DFT results

Task: estimate the r²SCAN result for VNiRuGa in I-4m2.
Answer: electric field gradient Vzz at V -0.21 ×10²¹ V/m², (Vxx − Vyy)/Vzz at the V site 0.00, V NQCC (absolute value) 0.263 MHz, highest nuclear quadrupole resonance frequency of vanadium 0.056 MHz, electric field gradient Vzz at Ni -2.77 ×10²¹ V/m² and (Vxx − Vyy)/Vzz at the Ni site 0.00

Task: estimate the r2SCAN+rVV10 result for Nb2Sb2S7 in Imm2.
Answer: electric field gradient Vzz at Sb -21.2 ×10²¹ V/m², (Vxx − Vyy)/Vzz at the Sb site 0.36, Sb NQCC (absolute value) 278 MHz and highest nuclear quadrupole resonance frequency of antimony 81.5 MHz

Q: What does r²SCAN give for HfRh2Sn2 in Pmmn?
A: The electric field gradient Vzz at Hf is -16.9 ×10²¹ V/m², the (Vxx − Vyy)/Vzz at the Hf site is 0.71, the Hf NQCC (absolute value) is 1375 MHz and the highest nuclear quadrupole resonance frequency of hafnium is 279 MHz.

Q: What does r²SCAN give for Zr3NiIr2Zn2In in Amm2?
A: The electric field gradient Vzz at Ni is -2.64 ×10²¹ V/m², the (Vxx − Vyy)/Vzz at the Ni site is 0.85, the Ni NQCC (absolute value) is 10.3 MHz, the highest nuclear quadrupole resonance frequency of nickel is 5.76 MHz, the electric field gradient Vzz at Zn is -1.57 ×10²¹ V/m² and the (Vxx − Vyy)/Vzz at the Zn site is 0.77.

Task: estimate the r²SCAN result for BaNiCuGa in R3m.
Answer: electric field gradient Vzz at Ba -17.6 ×10²¹ V/m², (Vxx − Vyy)/Vzz at the Ba site 0.00, Ba NQCC (absolute value) 101 MHz, highest nuclear quadrupole resonance frequency of barium 50.3 MHz, electric field gradient Vzz at Ni 4.92 ×10²¹ V/m² and (Vxx − Vyy)/Vzz at the Ni site 0.00

Q: What does r²SCAN give for Sc3Zr3CuTe2 in P-62m?
A: The electric field gradient Vzz at Te is -8.07 ×10²¹ V/m² and the (Vxx − Vyy)/Vzz at the Te site is 0.00.

Q: What does r²SCAN give for Ta3Mo2Pt in P4/mmm?
A: The electric field gradient Vzz at Mo is 3.10 ×10²¹ V/m², the (Vxx − Vyy)/Vzz at the Mo site is 0.00, the Mo NQCC (absolute value) is 1.65 MHz and the highest nuclear quadrupole resonance frequency of molybdenum is 0.494 MHz.

Task: estimate the r2SCAN+rVV10 result for LiSr2LaTe4 in P2/m.
Answer: electric field gradient Vzz at Li 0.019 ×10²¹ V/m², (Vxx − Vyy)/Vzz at the Li site 0.38, Li NQCC (absolute value) 0.018 MHz, highest nuclear quadrupole resonance frequency of lithium 0.009 MHz, electric field gradient Vzz at La -5.07 ×10²¹ V/m² and (Vxx − Vyy)/Vzz at the La site 0.22

Task: estimate the r²SCAN result for La2RhGa4Sn2 in I4/mmm.
Answer: electric field gradient Vzz at La -1.16 ×10²¹ V/m², (Vxx − Vyy)/Vzz at the La site 0.00, La NQCC (absolute value) 5.78 MHz, highest nuclear quadrupole resonance frequency of lanthanum 1.24 MHz, electric field gradient Vzz at Ga -2.24 ×10²¹ V/m² and (Vxx − Vyy)/Vzz at the Ga site 0.85

Task: estimate the r²SCAN result for BaAuSn2 in Cmcm.
Answer: electric field gradient Vzz at Ba -3.11 ×10²¹ V/m², (Vxx − Vyy)/Vzz at the Ba site 0.98, Ba NQCC (absolute value) 17.8 MHz and highest nuclear quadrupole resonance frequency of barium 10.2 MHz

Q: What does r²SCAN give for NdPd2Ge in Pnma?
A: The electric field gradient Vzz at Pd is -6.78 ×10²¹ V/m², the (Vxx − Vyy)/Vzz at the Pd site is 0.70, the Pd NQCC (absolute value) is 108 MHz, the highest nuclear quadrupole resonance frequency of palladium is 30.1 MHz, the electric field gradient Vzz at Ge is 5.06 ×10²¹ V/m² and the (Vxx − Vyy)/Vzz at the Ge site is 0.93.

Task: estimate the r2SCAN+U result for Li2YbVF8 in I-4.
Answer: electric field gradient Vzz at V 0.37 ×10²¹ V/m², (Vxx − Vyy)/Vzz at the V site 0.00, V NQCC (absolute value) 0.469 MHz and highest nuclear quadrupole resonance frequency of vanadium 0.100 MHz

Task: estimate the r²SCAN result for Bi2ZnF8 in C2/m.
Answer: electric field gradient Vzz at Bi -17.5 ×10²¹ V/m², (Vxx − Vyy)/Vzz at the Bi site 0.11, Bi NQCC (absolute value) 178 MHz, highest nuclear quadrupole resonance frequency of bismuth 29.7 MHz, electric field gradient Vzz at Zn -3.49 ×10²¹ V/m² and (Vxx − Vyy)/Vzz at the Zn site 0.18

Task: estimate the r²SCAN result for Ba5Mg4Ag4 in I4/m.
Answer: electric field gradient Vzz at Mg 0.59 ×10²¹ V/m², (Vxx − Vyy)/Vzz at the Mg site 0.90, Mg NQCC (absolute value) 2.84 MHz, highest nuclear quadrupole resonance frequency of magnesium 0.765 MHz, electric field gradient Vzz at Ag 6.13 ×10²¹ V/m² and (Vxx − Vyy)/Vzz at the Ag site 0.30

Task: estimate the r²SCAN result for Ce2AcCuN4 in Cmcm.
Answer: electric field gradient Vzz at Ce 11.2 ×10²¹ V/m², (Vxx − Vyy)/Vzz at the Ce site 0.46, electric field gradient Vzz at Cu -2.81 ×10²¹ V/m², (Vxx − Vyy)/Vzz at the Cu site 0.81, Cu NQCC (absolute value) 14.9 MHz and highest nuclear quadrupole resonance frequency of copper 8.25 MHz

Q: What does r²SCAN give for Rb2NaHgF6 in I4/mmm?
A: The electric field gradient Vzz at Rb is 1.77 ×10²¹ V/m², the (Vxx − Vyy)/Vzz at the Rb site is 0.00, the Rb NQCC (absolute value) is 5.71 MHz, the highest nuclear quadrupole resonance frequency of rubidium is 2.86 MHz, the electric field gradient Vzz at Na is -1.07 ×10²¹ V/m² and the (Vxx − Vyy)/Vzz at the Na site is 0.00.